Computed values

When intermetallic LaSc2Mg3 (space group P4/mmm, No. 123) is calculated with r²SCAN, the mean combined spin moment of each La atom and the polarization it induces is 0.20 μ_B and the mean combined spin moment of each Sc atom and the polarization it induces is 0.37 μ_B.
We ran r²SCAN on intermetallic TiNb2In2 (space group R-3m, No. 166) and found that its mean combined spin moment of each Ti atom and the polarization it induces is 0.52 μ_B.
We ran r2SCAN+U on MnCuP2O7 (space group C2, No. 5) and found that its mean combined spin moment of each Cu atom and the polarization it induces is 0.90 μ_B and its mean combined spin moment of each Mn atom and the polarization it induces is 4.9 μ_B.
We ran r²SCAN on CoSr2SbO6 (space group P2_1/c, No. 14) and found that its mean combined spin moment of each Co atom and the polarization it induces is 3.89 μ_B.
We ran r2SCAN+U on K2Fe(SO4)2·6H2O (space group P2_1/c, No. 14) and found that its mean combined spin moment of each Fe atom and the polarization it induces is 4 μ_B.
We ran r2SCAN+rVV10 on ZnMnGa4Se8 (zinc manganese gallium selenide) (space group P-4, No. 81) and found that its mean combined spin moment of each Mn atom and the polarization it induces is 5 μ_B.
We ran r²SCAN on intermetallic Ta2Co2Rh (space group P4/mbm, No. 127) and found that its mean combined spin moment of each Co atom and the polarization it induces is 0.35 μ_B.
When La5Ir2O12 (lanthanum iridium oxide) (space group C2/m, No. 12) is calculated with r²SCAN, the mean combined spin moment of each Ir atom and the polarization it induces is 1.3 μ_B.